r2SCAN+rVV10 run on C10H10O12Zn2 (P2_1/c) finished: 3d-projected electron count per Zn site in the occupied bands = 10, Zn 3d-band center vs. VBM (occupied states) = -4.03 eV, 1s-projected electron count per H site in the occupied bands = 0.4, H 1s-band center vs. VBM (occupied states) = -6.89 eV, 2p-projected electron count per C site in the occupied bands = 2.4, C 2p-band center vs. VBM (occupied states) = -5.00 eV
r²SCAN run on Hf5K4O12 (P-3m1) finished: 3p-projected electron count per K site in the occupied bands = 6.0, K 3p-band center vs. VBM (occupied states) = -11.92 eV, 5d-projected electron count per Hf site in the occupied bands = 1.8, Hf 5d-band center vs. VBM (occupied states) = -3.11 eV, 2p-projected electron count per O site in the occupied bands = 5.0, O 2p-band center vs. VBM (occupied states) = -2.22 eV
r2SCAN+rVV10 run on Cl3Cs3F2Rb2 (I4/mmm) finished: 2p-projected electron count per F site in the occupied bands = 5.9, F 2p-band center vs. VBM (occupied states) = -1.03 eV
r²SCAN run on Ca3Mg7Zn2 (R-3m) finished: 3d-projected electron count per Zn site in the occupied bands = 10, centroid of the occupied Zn 3d PDOS (E_F = 0) = -7.44 eV
r2SCAN+rVV10 run on AuBa7O2Sb2 (I4/mmm) finished: 5p-projected electron count per Ba site in the occupied bands = 5.9, centroid of the occupied Ba 5p PDOS (E_F = 0) = -14.39 eV, 5d-projected electron count per Au site in the occupied bands = 9.8, centroid of the occupied Au 5d PDOS (E_F = 0) = -4.00 eV, 5s-projected electron count per Sb site in the occupied bands = 1.8, centroid of the occupied Sb 5s PDOS (E_F = 0) = -8.86 eV
r²SCAN run on CoGa4Y (Pmma) finished: 4d-projected electron count per Y site in the occupied bands = 2.2, centroid of the occupied Y 4d PDOS (E_F = 0) = -3.07 eV, 3d-projected electron count per Co site in the occupied bands = 8.0, centroid of the occupied Co 3d PDOS (E_F = 0) = -2.21 eV, 4s-projected electron count per Ga site in the occupied bands = 1.0, centroid of the occupied Ga 4s PDOS (E_F = 0) = -7.10 eV
r2SCAN+U run on Cl6Li2NaPu (R3) finished: 6d-projected electron count per Pu site in the occupied bands = 1.8, 5f-projected electron count per Pu site in the occupied bands = 5.2, Pu 5f-band center vs. VBM (occupied states) = -0.55 eV, 3p-projected electron count per Cl site in the occupied bands = 5.5, Cl 3p-band center vs. VBM (occupied states) = -2.70 eV
r2SCAN+U run on FeO6SrTe (P-31c) finished: 3d-projected electron count per Fe site in the occupied bands = 5.6, Fe 3d-band center vs. VBM (occupied states) = -5.89 eV, 5s-projected electron count per Te site in the occupied bands = 0.7, Te 5s-band center vs. VBM (occupied states) = -9.60 eV, 5p-projected electron count per Te site in the occupied bands = 1.2, Te 5p-band center vs. VBM (occupied states) = -5.57 eV
r2SCAN+rVV10 run on KNaZnTe2 (C2/c) finished: 3p-projected electron count per K site in the occupied bands = 6.0, K 3p-band center vs. VBM (occupied states) = -14.05 eV, 3d-projected electron count per Zn site in the occupied bands = 10, Zn 3d-band center vs. VBM (occupied states) = -6.49 eV, 5s-projected electron count per Te site in the occupied bands = 1.8, Te 5s-band center vs. VBM (occupied states) = -10.22 eV
r2SCAN+rVV10 run on C4H14Cl4CuN2 (P2_1/c) finished: 2p-projected electron count per N site in the occupied bands = 3.9, N 2p-band center vs. VBM (occupied states) = -7.90 eV, 1s-projected electron count per H site in the occupied bands = 0.6, H 1s-band center vs. VBM (occupied states) = -6.05 eV, 3d-projected electron count per Cu site in the occupied bands = 9.4, Cu 3d-band center vs. VBM (occupied states) = -2.05 eV
r2SCAN+rVV10 run on La4NSbSn (Cmcm) finished: 2p-projected electron count per N site in the occupied bands = 3.8, centroid of the occupied N 2p PDOS (E_F = 0) = -3.24 eV
r²SCAN run on GeRhSi2Sr (I4mm) finished: 3p-projected electron count per Si site in the occupied bands = 2.7, centroid of the occupied Si 3p PDOS (E_F = 0) = -3.46 eV
r2SCAN+rVV10 run on Ta2Te6Ti (C2/m) finished: 3d-projected electron count per Ti site in the occupied bands = 2.8, centroid of the occupied Ti 3d PDOS (E_F = 0) = -2.33 eV, 5d-projected electron count per Ta site in the occupied bands = 4.1, centroid of the occupied Ta 5d PDOS (E_F = 0) = -2.76 eV, 5s-projected electron count per Te site in the occupied bands = 1.8, centroid of the occupied Te 5s PDOS (E_F = 0) = -11.47 eV
r2SCAN+rVV10 run on Bi2In2Sc5 (Cmce) finished: 6s-projected electron count per Bi site in the occupied bands = 1.7, centroid of the occupied Bi 6s PDOS (E_F = 0) = -11.40 eV, 6p-projected electron count per Bi site in the occupied bands = 4.0, centroid of the occupied Bi 6p PDOS (E_F = 0) = -2.93 eV
r²SCAN run on AlH2O10P3 (P2_1/c) finished: 2p-projected electron count per O site in the occupied bands = 5.0, O 2p-band center vs. VBM (occupied states) = -2.95 eV
r²SCAN run on Al2CaGa2Mg (P-3m1) finished: 4s-projected electron count per Ga site in the occupied bands = 1.2, centroid of the occupied Ga 4s PDOS (E_F = 0) = -6.52 eV, 4p-projected electron count per Ga site in the occupied bands = 2.7, centroid of the occupied Ga 4p PDOS (E_F = 0) = -2.94 eV, 3p-projected electron count per Al site in the occupied bands = 2.4, centroid of the occupied Al 3p PDOS (E_F = 0) = -3.43 eV